Q: What does PBEsol give for PdIn2SnO6 (R3)?
A: The ΔEf is -1.25 eV atom⁻¹.

Task: estimate the r2SCAN result for BaPoO3 (P21/m).
Answer: ΔEf -1.93 eV atom⁻¹